First-principles data

Q: What does r2SCAN+rVV10 with HSE06 band edges give for F-43m LiZnN(100) with a P6₃mc CdS(11-20) overlayer?
A: The VBO (CdS − LiZnN) is -1.42 eV and the CBO (CdS − LiZnN) is -1.13 eV.

Q: What does DSH give for C₂H₆Br₅SeTa in No. 36?
A: The calculated Eg is 4.04 eV.

Task: estimate the r²SCAN result for the (001) surface of La2SiO5 in C2/c (ending in La over O, from the bulk band edges).
Answer: surface EA -0.06 eV

Q: What does r²SCAN give for Zr5Sn3P in P63/mcm?
A: The shear modulus is 76.1 GPa, the Young's modulus is 188 GPa, the Poisson's ratio (μ) is 0.23, the crystallographic density Dx is 7.34 g/cc, the K is 116 GPa and the elastic anisotropy (universal index) is 0.07.

Q: What does r²SCAN give for ScMgNiRu in No. 216?
A: The plasma energy is 5.55 eV, the rms Fermi velocity ⟨v_F²⟩^(1/2) is 5.57 ×10⁵ m/s and the resistivity–mean free path product (ρλ) is 9.17 ×10⁻¹⁶ Ω m².

Task: estimate the r²SCAN result for Ba2PmBiO6 in C2/m.
Answer: cell volume per atom 16.5 Å3/atom

Task: estimate the r2SCAN+U result for Mn2Cr3O12 in P21/c.
Answer: me* 32.00 m₀

Task: estimate the SevenNet-l3i5 (machine-learned potential) result for BaIrSiO₆ in No. 149.
Answer: single-crystal elastic constant C44 36.45 GPa, νH 0.320, longitudinal sound velocity vl (polycrystalline) 5.173 km/s, polycrystalline transverse sound velocity 2.661 km/s and Debye temperature ΘD from the average sound velocity 366.6 K

Q: What does r2SCAN+rVV10 give for ordered Cd₀.₇₅Zn₀.₂₅Se in No. 215?
A: The electric field gradient Vzz at Cd is 3.10 ×10²¹ V/m², the asymmetry parameter of the electric field gradient at Cd is 0.00, the electric field gradient Vzz at Zn is 0.00 ×10²¹ V/m², the electric field gradient Vzz at Se is 3.08 ×10²¹ V/m² and the asymmetry parameter of the electric field gradient at Se is 0.00.

Task: estimate the r²SCAN result for La₃Al₂RhO₉ in No. 164.
Answer: Pugh's ratio B/G 1.99, P-wave velocity VP 7.01 km/s, transverse speed of sound 3.85 km/s, average sound speed v_avg 4.29 km/s, Debye temp. 569 K and κ_min 1.6 W/(m·K)

Q: What does r2SCAN+rVV10 give for amorphous Nb78Ta15Ti7 oxide (remark: a learned potential made the glass)?
A: The Cahill-Pohl lower limit to the thermal conductivity at 300 K is 0.82 W/(m·K), the Cahill-Pohl lower limit to the thermal conductivity at high T is 0.89 W/(m·K), the longitudinal sound velocity vl is 4.47 km/s and the vT is 2.54 km/s.

Task: estimate the r²SCAN result for Mg2Ta2O7 in P-1 (at 300 K).
Answer: median phonon MFP for thermal transport 12 nm, median phonon group velocity (heat-carrying modes) 2.7 km/s and median relaxation time τ of the heat carriers 4.6 ps